First-principles data

Compound & Space group & Theory & Remark & Result \\
\hline
Fe$_2$Y$_3$Si$_4$ & C2/m & r²SCAN & - & yttrium 4d density of states at the Fermi energy per eV per yttrium atom 0.42; iron 3d density of states at the Fermi energy per eV per iron atom 0.66; silicon 3p density of states at the Fermi energy per eV per silicon atom 0.13 \\
MoZrSb$_4$ & Cm & r²SCAN & - & mean atoms-in-molecules (AIM) basin volume for Zr 15.3 Å3; mean atoms-in-molecules (AIM) basin volume for Mo 17.3 Å3; mean atoms-in-molecules (AIM) basin volume for Sb 26.9 Å3 \\
Al$_5$In$_2$Sb$_7$ & Imm2 & TPSS & - & computed maximum gap around the Fermi energy 1.028 eV; computed occupied-unoccupied gap 1.028 eV \\
Co$_2$N & P-4m2 & r²SCAN & - & maximum local magnetic moment 1.38 μB; magnetization 1.15 T; abs(P(E$_F$)) 79 %; energy by which FM order is favored over the best competing order 25 meV per magnetic atom \\
V$_3$AgO$_8$ & P2$_1$/m & r²SCAN with spin–orbit coupling & The undoped crystal's own electrons and holes change the coefficient by 10 μV/K or more up to 10¹⁸ per cm³ at 600 K and up to 10²⁰ at 900 K, and the second set's often at heavier doping and lower temperature too. Those values, of which some even have their sign reversed, hang on the gap, and on giving electrons and holes the same relaxation time. r2SCAN usually makes a gap too narrow. HSE06 gives these bands a gap of 2.04 eV; The holes are so heavy that they may hop rather than move in bands, which the calculation assumes & thermoelectric power of the undoped crystal along its lowest-resistivity direction at 600 K -844 μV K⁻¹; thermoelectric power of the undoped crystal along its lowest-resistivity direction at 900 K -583 μV K⁻¹; intrinsic thermopower along the second most conductive direction at 600 K 885 μV K⁻¹; intrinsic thermopower along the second most conductive direction at 900 K 623 μV K⁻¹; Seebeck coefficient S of the undoped material at 600 K along the principal axis of lowest conductivity 236 μV K⁻¹; Seebeck coefficient S of the undoped material at 900 K along the principal axis of lowest conductivity 217 μV K⁻¹ \\
Sr2PtAuAl4 & Amm2 & r²SCAN & - & C$_{11}$ 119 GPa; C$_{12}$ 53.5 GPa; C$_{13}$ 27.0 GPa; C$_{22}$ 152 GPa; C$_{23}$ 28.5 GPa; C$_{33}$ 85.3 GPa \\
MgIrCuAl & F-43m & r²SCAN & - & mean atoms-in-molecules (AIM) basin volume for Mg 4.8 Å3; mean atoms-in-molecules (AIM) basin volume for Ir 29.1 Å3; mean atoms-in-molecules (AIM) basin volume for Cu 15.3 Å3; mean atoms-in-molecules (AIM) basin volume for Al 6.4 Å3 \\
SnCoZr & Pnma & r²SCAN & - & ⟨q$_{Bader}$⟩(Zr) 1.47 e; ⟨q$_{Bader}$⟩(Co) -1.01 e; ⟨q$_{Bader}$⟩(Sn) -0.46 e \\